Crystal	Space group	System	Theory	Remark	Result
CaMg(AsO4)F	C2/c	-	r²SCAN+SOC	-	valence spin splitting 0.00 meV; valence spin splitting coefficient α 0.00 eV Å; conduction spin splitting 0.00 meV; conduction spin splitting coefficient α 0.00 eV Å
LaNi2Ga	-	(10-10) film, about 11 Å thick (on the ordered crystal's own axes)	vdW-DF2	doubtful	density of states within about 0.2 eV of the Fermi level 0.723 states/eV per atom
TaZnNi	No. 194	-	PBEsol+DMFT	-	largest lasting moment of a d shell in the paramagnet 0.038 μB; largest instantaneous moment of a d shell 1.052 μB; mass enhancement of the quasiparticles 1.100
vertical MoSi2N4/SnS2 heterostructure of monolayers	-	-	r²SCAN+rVV10 with HSE06 band edges	this method failed a lab check: barrier for holes	hole barrier from the lower sheet into the upper -1.409 eV
CaPt6Ga4	P-6m2	-	r2SCAN meta-GGA	-	electrons per atom (filled shells, Pt 5d) 9.0; band centre from the Fermi level (filled shells, Pt 5d) -3.61 eV; electrons per atom (filled shells, Ga 4s) 1.2; band centre from the Fermi level (filled shells, Ga 4s) -7.42 eV; electrons per atom (filled shells, Ga 4p) 2.3; band centre from the Fermi level (filled shells, Ga 4p) -4.34 eV
CoNiCd2	No. 123	-	SevenNet-0 (machine-learned potential)	doubtful: it relaxed to a cell whose proportions differ from the given one's by over 8%	lowest optical phonon at the zone centre (negative if imaginary) -53.00 cm⁻¹
Mg2GeO4 (magnesium orthogermanate)	No. 74	substitutional lithium on the magnesium site, site 4e at 0 0.25 0.64	r²SCAN with HSE06 band edges	further charges may be stable	transition level above valence band (0/-1) 1.67 eV; transition level below conduction band (0/-1) 3.26 eV
SrAg11Zn	No. 12	-	r2SCAN meta-GGA	-	resistivity times mean free path along worst axis 16.3 ×10⁻¹⁶ Ω m²